DFT (r2SCAN) predicts that Ti5In2Bi [I4/mmm] (remark: With all its spins parallel, the crystal lies 7.7 meV per spin above this order in r2SCAN, which is far less than in the model. So its spins don't follow the model, and none of these values can be relied on) has a Weiss constant θ of -61 K.
DFT-LDA gives LiZnSBr [P3m1] an atomic volume of 21 Å^3/atom.
r2SCAN shifted to the HSE06 gap gives YCuS2 [P3m1] a long-wavelength refractive index of 2.65, a high-frequency dielectric constant of 7.00, a refractive index n (λ = 589 nm) of 2.89, a long-wavelength birefringence of 0.027, a birefringence value (Δn) at λ = 589 nm of 0.052 and a threshold energy for direct absorption of 1 per micrometer of 3.04 eV.
DFT (r2SCAN) gives Ti2NbRh3 [P4/mmm] a ρλ along the c-axis of 15.67 10⁻¹⁶ Ω m².
r2SCAN+SOC predicts that electrons in zinc zirconate [R-3c] has a maximum power factor divided by relaxation time at 300 K of 5.3 ×10¹⁰ W/(m K² s), a maximum power factor divided by relaxation time at 600 K of 19 ×10¹⁰ W/(m K² s) and a maximum power factor divided by relaxation time at 900 K of 38 ×10¹⁰ W/(m K² s).
r2SCAN+rVV10 predicts that BaTi3Bi4 [Fmmm] has a Vzz(Ba) of -3.48 ×10²¹ V/m², a barium electric field gradient (EFG) asymmetry parameter of 0.56, an absolute value of the nuclear quadrupole coupling constant of barium of 19.8 MHz and a frequency of the uppermost Ba NQR line of 10.4 MHz.
DFT (r2SCAN) gives CsSbTeO6 [Imma] a me* of 0.29 m_e.
r2SCAN+rVV10 predicts that the Ru(10-10)–single-layer WSe2 interface has an unrelaxed interfacial cleavage energy of 1.323 J/m^2, an interfacial separation d_int of 2.315 Å, a contact work function of 4.827 eV and a shift of the vacuum level caused by the 2D overlayer of -0.518 eV.
hybrid DFT (HSE06) gives SnGe7Se4Te4 [Pm] a calculated lowest direct band-gap energy E_dir of 0.877 eV.
DFT (r2SCAN) gives CaGe [Cmcm] (-1.5% biaxial strain in the (001) plane) a lowest optical phonon frequency at Γ (imaginary shown as negative) of 97.99 1/cm.
r2SCAN+U+rVV10 gives Tl2CaMnCl6 [R-3] an E_above_hull of 19 meV per atom, a crystallographic density Dx of 4.44 g/cm^3 and an energy of formation including the spin-orbit interaction of -1.745 eV per atom.
DFT (r2SCAN) predicts that Hf2ZrTi3N6 [C2/m] has a L* of 90, a color coordinate a* of -3, a CIELAB yellow-blue coordinate b* of 28 and a colour coordinate C* (CIELAB) of 28.